Simulation summary

Calculations on WZrS2Se2 (P3m1) with r2SCAN+rVV10 yield a volume of the conventional unit cell of 129.0 Å³, a number of formula units Z of 1 and a volume per atom of 21.50 Å³.
With PET-MAD-S 1.6 (machine-learned potential), we obtain for In2PAs (P-4m2, no. 115) a volume of the conventional unit cell of 216.3 Å³ and a number of formula units Z of 2.
With MACE-MPA-0 (machine-learned potential), we obtain for rock-salt SnAs (Fm-3m) a volume of the conventional unit cell of 191.2 Å³ and a number of atoms in the cell of 8.
Calculations on Al2MgY3 (P-3m1, no. 164) with r2SCAN+rVV10 yield a volume of the conventional unit cell (Z = 2) of 291.0 Å³.
With PET-MAD-S 1.6 (machine-learned potential), we obtain for zinc-blende SiGe a volume of the conventional unit cell of 171.3 Å³ and a number of atoms in the cell of 8.
Calculations on CsYCdSe3 (Cmcm) with PBEsol yield a volume of the conventional unit cell of 731.8 Å³, a number of atoms in the cell of 24 and a volume per atom of 30.49 Å³.
With PET-OMAD-S (machine-learned potential), we obtain for CdNa4N2 (R-3m, no. 166) a volume of the conventional unit cell (hexagonal axes) of 363.7 Å³ and a number of formula units Z of 3.
Calculations on Rh2Te (Fm-3m, no. 225) with PBE yield a volume of the conventional unit cell (Z = 4) of 222.1 Å³.
With PBE, we obtain for GaCuAg (I4mm, no. 107) a volume of the conventional unit cell of 92.18 Å³ and a number of atoms in the cell of 6.
Calculations on Al8Mn4CaH (I4/mmm, no. 139) with r²SCAN yield a volume of the conventional unit cell (Z = 2) of 408.0 Å³ and a volume per atom of 14.57 Å³.
Calculations on Sn2Li2Te3 (R-3m, no. 166) with r2SCAN+rVV10 yield a volume of the conventional unit cell (hexagonal axes, 21 atoms) of 593.0 Å³.
Calculations on RbH8InN4 (P4/n, no. 85) with PBEsol yield a volume of the conventional unit cell of 312.4 Å³ and a number of atoms in the cell of 28.